the cubic InP (110)/cubic GaSb (110) heterointerface was studied in r2SCAN+rVV10 with HSE06 band edges, where its valence band lineup (InP measured from GaSb) equals -1.06 eV. Within r2SCAN+rVV10 with HSE06 band edges, the orthorhombic RbO (011)/rhombohedral Al2O3 (01-12) heterointerface, fit 2 is found to have a valence band lineup (RbO measured from Al2O3) of 4.86 eV and a conduction band lineup (RbO measured from Al2O3) of 0.166 eV. Within r2SCAN+rVV10 with HSE06 band edges, the tetragonal WO3 (001)/trigonal BaSb2O6 (10-12) heterointerface is found to have a valence band lineup (WO3 measured from BaSb2O6) of -0.227 eV and a conduction band lineup (WO3 measured from BaSb2O6) of -3.43 eV. Within r2SCAN+rVV10 with HSE06 band edges, the hexagonal CdSe (11-20)/trigonal Tm2O2S (01-11) heterointerface (remark: 4f levels left out) is found to have a valence band lineup (CdSe measured from Tm2O2S) of 0.51 eV and a conduction band lineup (CdSe measured from Tm2O2S) of -2.17 eV. the cubic GeTe (110)/monoclinic LiTa3O8 (110) heterointerface was studied in r2SCAN+rVV10 with HSE06 band edges, where its valence band lineup (GeTe measured from LiTa3O8) equals 4.83 eV and its conduction band lineup (GeTe measured from LiTa3O8) equals 0.20 eV. Within r2SCAN+rVV10 with HSE06 band edges, the cubic SiGe (110)/tetragonal MgGeP2 (110) heterointerface (remark: not checked against measurements) is found to have a valence band lineup (SiGe measured from MgGeP2) of 1.25 eV. Within r2SCAN+rVV10 with HSE06 band edges, the cubic KZnF3 (110)/cubic SrTiO3 (110) heterointerface, fit 2 is found to have a valence band lineup (KZnF3 measured from SrTiO3) of -1.89 eV and a conduction band lineup (KZnF3 measured from SrTiO3) of 1.15 eV. the tetragonal InGaAs2 (100) [zincblende (110)]/cubic CuI (110) heterointerface was studied in r2SCAN+rVV10 (remark: not checked against measurements), where its valence band lineup (InGaAs2 measured from CuI) equals -0.26 eV and its conduction band lineup (InGaAs2 measured from CuI) equals -1.55 eV. Within r2SCAN+rVV10 with HSE06 band edges, the cubic ZnS (110)/rhombohedral Sr3V2O8 (01-12) heterointerface is found to have a valence band lineup (ZnS measured from Sr3V2O8) of 2.31 eV and a conduction band lineup (ZnS measured from Sr3V2O8) of 0.477 eV. Within r2SCAN+rVV10 with dielectric-dependent hybrid r2SCAN band edges, the tetragonal ZnGeAs2 (110)/tetragonal AlGaAs2 (112) [zincblende (110)] heterointerface, fit 2 (remark: not checked against measurements) is found to have a valence band lineup (ZnGeAs2 measured from AlGaAs2) of 0.43 eV and a conduction band lineup (ZnGeAs2 measured from AlGaAs2) of -0.44 eV. the orthorhombic Si2N2O (100)/monoclinic SrGa4O7 (100) heterointerface was studied in r2SCAN+rVV10 with HSE06 band edges, where its valence band lineup (Si2N2O measured from SrGa4O7) equals 0.0437 eV and its conduction band lineup (Si2N2O measured from SrGa4O7) equals 2.32 eV. the tetragonal CdZnTe2 (112) [zincblende (110)]/tetragonal CdSnAs2 (110) heterointerface, fit 2 was studied in r2SCAN+rVV10 (remark: not checked against measurements), where its valence band lineup (CdZnTe2 measured from CdSnAs2) equals -0.04 eV and its conduction band lineup (CdZnTe2 measured from CdSnAs2) equals 1.08 eV. the cubic HfO2 (110)/orthorhombic ThS2 (011) heterointerface was studied in r2SCAN+rVV10 with HSE06 band edges, where its valence band lineup (HfO2 measured from ThS2) equals -2.49 eV and its conduction band lineup (HfO2 measured from ThS2) equals 1.30 eV. Within HSE06, the tetragonal AgGaSe2 (101)/tetragonal CuInSe2 (101) heterointerface (remark: not checked against measurements) is found to have a valence band lineup (AgGaSe2 measured from CuInSe2) of -0.42 eV and a conduction band lineup (AgGaSe2 measured from CuInSe2) of 0.24 eV. Within r2SCAN+rVV10 with HSE06 band edges, the cubic HfO2 (111)/rhombohedral RbErS2 (0001) heterointerface (remark: 4f levels left out) is found to have a valence band lineup (HfO2 measured from RbErS2) of -4.82 eV and a conduction band lineup (HfO2 measured from RbErS2) of -2.55 eV. Within r2SCAN+rVV10 with HSE06 band edges, Fm-3m RbI(100) on R-3c Ga2O3(01-12) is found to have a valence band lineup (RbI measured from Ga2O3) of 1.05 eV and a conduction band lineup (RbI measured from Ga2O3) of 1.02 eV. the orthorhombic CaPtO3 (010)/rhombohedral MoS2 (0001) heterointerface was studied in r2SCAN+rVV10 with HSE06 band edges, where its valence band lineup (CaPtO3 measured from MoS2) equals 0.08 eV and its conduction band lineup (CaPtO3 measured from MoS2) equals 1.78 eV. P-3m1 MgBe2N2(0001) on Pca21 HfO2(210) was studied in r2SCAN+rVV10 with HSE06 band edges, where its valence band lineup (MgBe2N2 measured from HfO2) equals 1.87 eV and its conduction band lineup (MgBe2N2 measured from HfO2) equals 1.26 eV. P-3m1 La2O2S(0001) on Fm-3m PbTe(111) was studied in r2SCAN+rVV10 with HSE06 band edges, where its valence band lineup (La2O2S measured from PbTe) equals -1.79 eV. the monoclinic ScAl3N4 (010) [wurtzite (11-20)]/hexagonal Al5C3N (0001) heterointerface was studied in r2SCAN+rVV10 with HSE06 band edges, where its valence band lineup (ScAl3N4 measured from Al5C3N) equals -1.11 eV and its conduction band lineup (ScAl3N4 measured from Al5C3N) equals 1.62 eV. P4/nmm LaCuOSe(102) on R-3m Ba3Nb2O8(01-12) was studied in r2SCAN+rVV10 with HSE06 band edges, where its valence band lineup (LaCuOSe measured from Ba3Nb2O8) equals 3.49 eV and its conduction band lineup (LaCuOSe measured from Ba3Nb2O8) equals -0.08 eV. Within r2SCAN+rVV10 with HSE06 band edges, the hexagonal BeO (10-10)/orthorhombic Sr2Ge (001) heterointerface is found to have a valence band lineup (BeO measured from Sr2Ge) of -5.26 eV and a conduction band lineup (BeO measured from Sr2Ge) of 3.55 eV. Within r2SCAN+rVV10 with HSE06 band edges, the tetragonal Si3Ge (112) [diamond structure (110)]/orthorhombic BiVO4 (010) heterointerface is found to have a valence band lineup (Si3Ge measured from BiVO4) of 2.78 eV and a conduction band lineup (Si3Ge measured from BiVO4) of 0.0562 eV. Within r2SCAN+rVV10 with HSE06 band edges, the monoclinic LaNbO4 (22-1)/rhombohedral InSe (0001) heterointerface is found to have a valence band lineup (LaNbO4 measured from InSe) of -2.16 eV and a conduction band lineup (LaNbO4 measured from InSe) of 1.98 eV.